r²SCAN run on amorphous Ge15S85 (remark: a learned potential made the glass) finished: static dielectric constant = 5.17
r²SCAN run on Sc3Pd2Ga [P4/mmm] finished: resistivity times mean free path along worst axis = 15.6 ×10⁻¹⁶ Ω m²
r²SCAN run on SrB2C2 [I4/mcm, no. 140] finished: strongest infrared line = 1073 cm-1, strongest infrared line's intensity = 10487 km/mol, total infrared intensity = 12301 km/mol, highest polar longitudinal frequency = 1220 cm-1
r²SCAN run on Ca2IrAu [P4/mmm, no. 123] finished: electrons per atom (filled shells, Ir 5d) = 8.7, band centre from the Fermi level (filled shells, Ir 5d) = -1.75 eV, electrons per atom (filled shells, Au 5d) = 9.9, band centre from the Fermi level (filled shells, Au 5d) = -4.73 eV
HSE run on Ba2HfSTe2Se [Immm], +0.8% biaxial strain in the (010) plane finished: lattice constant a = 5.005 Å, lattice constant b = 5.179 Å, lattice constant c = 17.67 Å, density = 5.941 g/cm³, mean distance to the nearest neighbour = 2.902 Å, shortest distance from S to its first shell of neighbours = 2.503 Å
r2SCAN+rVV10 run on amorphous Si19C50H31 (at.%, ρ = 1.668 g/cm³) (remark: a learned potential made the glass) finished: harmonic heat capacity (500 K) = 1.34 J/(g K), harmonic heat capacity (600 K) = 1.48 J/(g K)
HSE run on GeVAsO6 [P312, no. 149] finished: energy of formation = -1.49 eV/atom
PET-OMat-S (machine-learned potential) run on LiLaTe2 [P-3m1] (remark: without LO-TO splitting) finished: top optical phonon = 259 cm-1